DFT results

## Cu3TaSe3S (space group R3m), at 600 K
DFT-r2SCAN results
a-axis lattice thermal conductivity: 2.4 W/m·K
κ<sub>L</sub>,b: 2.4 W/m·K
κ<sub>L</sub> along c: 2.2 W/m·K

## Bi1 Cr1 O6 Sb1 (space group No. 102), T/K = 600
r2SCAN+U results
κ<sub>L</sub>: 4.1 W/m·K
lattice thermal conductivity κ<sub>pure</sub> of isotopically pure material: 4.1 W/m·K
lattice thermal conductivity at a crystallite size of 100 nm: 3.1 W/m·K
lattice thermal diffusivity (D<sub>lat</sub>): 1.3 mm²/s
heat capacity at constant volume (C<sub>v</sub>): 3.16 MJ/(m³ K)
specific-heat-weighted anharmonic phonon linewidth in percent of frequency: 3.3

## Bi2 Cl1 O4 Yb1 (space group No. 123), T/K = 300
DFT-r2SCAN results
κ<sub>L</sub>: 7.2 W/m·K
lattice thermal conductivity κ<sub>pure</sub> of isotopically pure material: 7.2 W/m·K
lattice thermal conductivity at a crystallite size of 100 nm: 5.3 W/m·K
lattice thermal diffusivity (D<sub>lat</sub>): 3.3 mm²/s
heat capacity at constant volume (C<sub>v</sub>): 2.15 MJ/(m³ K)
specific-heat-weighted anharmonic phonon linewidth in percent of frequency: 2.5

## Ag1 Ge1 La1 Te3 (space group No. 11), T/K = 300
r2SCAN+rVV10 results
κ<sub>L</sub>: 0.93 W/m·K
lattice thermal conductivity κ<sub>pure</sub> of isotopically pure material: 0.94 W/m·K
lattice thermal conductivity at a crystallite size of 100 nm: 0.76 W/m·K
lattice thermal diffusivity (D<sub>lat</sub>): 0.67 mm²/s
heat capacity at constant volume (C<sub>v</sub>): 1.39 MJ/(m³ K)
specific-heat-weighted anharmonic phonon linewidth in percent of frequency: 4.7

## TaVO4 (space group P2/c), at 600 K
r2SCAN+U results
a-axis lattice thermal conductivity: 5.7 W/m·K
κ<sub>L</sub>,b: 4.4 W/m·K
κ<sub>L</sub> along c: 7.1 W/m·K

## Au2 Ba1 S4 Sn1 (space group No. 20), T/K = 300
r2SCAN+rVV10 results
κ<sub>L</sub>: 1.2 W/m·K
lattice thermal conductivity κ<sub>pure</sub> of isotopically pure material: 1.2 W/m·K
lattice thermal conductivity at a crystallite size of 100 nm: 0.87 W/m·K
lattice thermal diffusivity (D<sub>lat</sub>): 0.80 mm²/s
heat capacity at constant volume (C<sub>v</sub>): 1.52 MJ/(m³ K)
specific-heat-weighted anharmonic phonon linewidth in percent of frequency: 2.4

## Mo5Ge3 (space group I4/mcm), at 300 K
DFT-r2SCAN results
remark: metallic, and in good metals electrons carry most of the heat; the lattice part leaves out scattering by electrons, so may be too high
κ<sub>L</sub>: 8.0 W/m·K
lattice thermal conductivity κ<sub>pure</sub> of isotopically pure material: 8.7 W/m·K
lattice thermal conductivity at a crystallite size of 100 nm: 5.6 W/m·K
lattice thermal diffusivity (D<sub>lat</sub>): 3.1 mm²/s
heat capacity at constant volume (C<sub>v</sub>): 2.57 MJ/(m³ K)
specific-heat-weighted anharmonic phonon linewidth in percent of frequency: 0.70

## CaMgGe2O6 (space group C2/c), at 600 K
DFT-r2SCAN results
κ<sub>L</sub>: 3.1 W/m·K
lattice thermal conductivity κ<sub>pure</sub> of isotopically pure material: 3.1 W/m·K
lattice thermal conductivity at a crystallite size of 100 nm: 2.6 W/m·K
lattice thermal diffusivity (D<sub>lat</sub>): 0.97 mm²/s
heat capacity at constant volume (C<sub>v</sub>): 3.18 MJ/(m³ K)
specific-heat-weighted anharmonic phonon linewidth in percent of frequency: 3.8

## Al2 Ca1 N6 Si2 Sr1 (space group No. 1), T/K = 300
DFT-r2SCAN results
κ<sub>L</sub>: 13 W/m·K
lattice thermal conductivity κ<sub>pure</sub> of isotopically pure material: 13 W/m·K
lattice thermal conductivity at a crystallite size of 100 nm: 6.0 W/m·K
lattice thermal diffusivity (D<sub>lat</sub>): 5.7 mm²/s
heat capacity at constant volume (C<sub>v</sub>): 2.25 MJ/(m³ K)
specific-heat-weighted anharmonic phonon linewidth in percent of frequency: 1.1

## Bi2OS2 (space group C2/m), at 300 K
r2SCAN+rVV10 results
a-axis lattice thermal conductivity: 1.1 W/m·K
κ<sub>L</sub>,b: 4.5 W/m·K
κ<sub>L</sub> along c: 1.4 W/m·K

## Tm2CuB4O10 (space group P21/c), at 600 K
DFT-r2SCAN results
κ<sub>L</sub>: 4.3 W/m·K
lattice thermal conductivity κ<sub>pure</sub> of isotopically pure material: 4.4 W/m·K
lattice thermal conductivity at a crystallite size of 100 nm: 3.4 W/m·K
lattice thermal diffusivity (D<sub>lat</sub>): 1.1 mm²/s
heat capacity at constant volume (C<sub>v</sub>): 3.95 MJ/(m³ K)
specific-heat-weighted anharmonic phonon linewidth in percent of frequency: 2.6

## chalcopyrite ZnGeSb2 (space group I-42d), at 300 K
r2SCAN+rVV10 results
a-axis lattice thermal conductivity: 17 W/m·K
κ<sub>L</sub>,b: 17 W/m·K
κ<sub>L</sub> along c: 16 W/m·K

## O6 Pb1 Sr2 Zr1 (space group No. 14), T/K = 600
DFT-r2SCAN results
κ<sub>L</sub>: 2.2 W/m·K
lattice thermal conductivity κ<sub>pure</sub> of isotopically pure material: 2.2 W/m·K
lattice thermal conductivity at a crystallite size of 100 nm: 1.8 W/m·K
lattice thermal diffusivity (D<sub>lat</sub>): 0.79 mm²/s
heat capacity at constant volume (C<sub>v</sub>): 2.76 MJ/(m³ K)
specific-heat-weighted anharmonic phonon linewidth in percent of frequency: 7.2

## Zn3Al2Te6 (space group R3), at 300 K
r2SCAN+rVV10 results
κ<sub>L</sub>: 4.7 W/m·K
lattice thermal conductivity κ<sub>pure</sub> of isotopically pure material: 4.8 W/m·K
lattice thermal conductivity at a crystallite size of 100 nm: 2.3 W/m·K
lattice thermal diffusivity (D<sub>lat</sub>): 3.6 mm²/s
heat capacity at constant volume (C<sub>v</sub>): 1.32 MJ/(m³ K)
specific-heat-weighted anharmonic phonon linewidth in percent of frequency: 1.3

## Ag1 Au1 P3 (space group No. 12), T/K = 300
DFT-r2SCAN results
κ<sub>L</sub>: 2.7 W/m·K
lattice thermal conductivity κ<sub>pure</sub> of isotopically pure material: 2.7 W/m·K
lattice thermal conductivity at a crystallite size of 100 nm: 2.2 W/m·K
lattice thermal diffusivity (D<sub>lat</sub>): 1.4 mm²/s
heat capacity at constant volume (C<sub>v</sub>): 1.87 MJ/(m³ K)
specific-heat-weighted anharmonic phonon linewidth in percent of frequency: 3.7

## Au1 O2 Sc1 (space group No. 166), T/K = 600
DFT-r2SCAN results
κ<sub>L</sub>: 7.6 W/m·K
lattice thermal conductivity κ<sub>pure</sub> of isotopically pure material: 7.6 W/m·K
lattice thermal conductivity at a crystallite size of 100 nm: 5.9 W/m·K
lattice thermal diffusivity (D<sub>lat</sub>): 2.7 mm²/s
heat capacity at constant volume (C<sub>v</sub>): 2.82 MJ/(m³ K)
specific-heat-weighted anharmonic phonon linewidth in percent of frequency: 4.2

## Co1 Fe1 S2 (space group No. 39), T/K = 600
r2SCAN+rVV10 results
κ<sub>L</sub>: 3.8 W/m·K
lattice thermal conductivity κ<sub>pure</sub> of isotopically pure material: 3.8 W/m·K
lattice thermal conductivity at a crystallite size of 100 nm: 2.9 W/m·K
lattice thermal diffusivity (D<sub>lat</sub>): 1.7 mm²/s
heat capacity at constant volume (C<sub>v</sub>): 2.28 MJ/(m³ K)
specific-heat-weighted anharmonic phonon linewidth in percent of frequency: 4.1

## S3 Se1 W2 (space group No. 187), T/K = 600
r2SCAN+rVV10 results
κ<sub>L</sub>: 48 W/m·K
lattice thermal conductivity κ<sub>pure</sub> of isotopically pure material: 54 W/m·K
lattice thermal conductivity at a crystallite size of 100 nm: 20 W/m·K
lattice thermal diffusivity (D<sub>lat</sub>): 22 mm²/s
heat capacity at constant volume (C<sub>v</sub>): 2.13 MJ/(m³ K)
specific-heat-weighted anharmonic phonon linewidth in percent of frequency: 0.37

## S2 Se2 Sn3 (space group No. 12), T/K = 300
r2SCAN+rVV10 results
a-axis lattice thermal conductivity: 1.2 W/m·K
κ<sub>L</sub>,b: 2.4 W/m·K
κ<sub>L</sub> along c: 0.71 W/m·K

## Bi1 La1 O3 (space group No. 161), T/K = 300
DFT-r2SCAN results
a-axis lattice thermal conductivity: 2.7 W/m·K
κ<sub>L</sub>,b: 2.7 W/m·K
κ<sub>L</sub> along c: 2.4 W/m·K

## F1 O3 Ta1 Zn1 (space group No. 2), T/K = 300
DFT-r2SCAN results
κ<sub>L</sub>: 3.0 W/m·K
lattice thermal conductivity κ<sub>pure</sub> of isotopically pure material: 3.0 W/m·K
lattice thermal conductivity at a crystallite size of 100 nm: 2.4 W/m·K
lattice thermal diffusivity (D<sub>lat</sub>): 1.2 mm²/s
heat capacity at constant volume (C<sub>v</sub>): 2.54 MJ/(m³ K)
specific-heat-weighted anharmonic phonon linewidth in percent of frequency: 4.2

## MgAs2 (space group I4122), at 600 K
DFT-r2SCAN results
κ<sub>L</sub>: 3.3 W/m·K
lattice thermal conductivity κ<sub>pure</sub> of isotopically pure material: 3.4 W/m·K
lattice thermal conductivity at a crystallite size of 100 nm: 2.4 W/m·K
lattice thermal diffusivity (D<sub>lat</sub>): 2.0 mm²/s
heat capacity at constant volume (C<sub>v</sub>): 1.68 MJ/(m³ K)
specific-heat-weighted anharmonic phonon linewidth in percent of frequency: 2.0

## NiGaV3Se8 (space group R3m), at 600 K
DFT-r2SCAN results
a-axis lattice thermal conductivity: 1.6 W/m·K
κ<sub>L</sub>,b: 1.6 W/m·K
κ<sub>L</sub> along c: 0.88 W/m·K

## ScAs3O9 (space group Cc), at 600 K
DFT-r2SCAN results
κ<sub>L</sub>: 1.3 W/m·K
lattice thermal conductivity κ<sub>pure</sub> of isotopically pure material: 1.3 W/m·K
lattice thermal conductivity at a crystallite size of 100 nm: 1.2 W/m·K
lattice thermal diffusivity (D<sub>lat</sub>): 0.50 mm²/s
heat capacity at constant volume (C<sub>v</sub>): 2.51 MJ/(m³ K)
specific-heat-weighted anharmonic phonon linewidth in percent of frequency: 6.7